Calculated properties

[a calculation of effective masses (r2SCAN on HSE06+D3's structure, without spin-orbit coupling)] NaLiTe (No. 129): distance from the electrons' edge to the other spin's = 0.00 eV, electrons' distance to the next band at their edge = 0.28 eV, holes' least distance to the next band, among the states near their edge = 0.00 eV, hole mass in the lightest direction = 1.31 mₑ, hole mass in the heaviest direction = 1.49 mₑ, distance from the holes' edge to the other spin's = 0.00 eV
[r2SCAN+rVV10] Cs2Se3 (Cmc21): highest phonon frequency = 253 cm-1, highest longitudinal phonon frequency at gamma = 253 cm-1, mean phonon frequency = 93 cm-1, Debye temperature of the mean phonon frequency = 179 K, widest phonon gap = 108 cm-1, zero point energy = 17.3 meV/atom
[HSE06 hybrid DFT] NaMg(SO₄)₂ (No. 164): calculated band gap = 0.00 eV
[r2SCAN meta-GGA] Y₈CoGa₂ (No. 12): magnetic moment = 0.00 μB/atom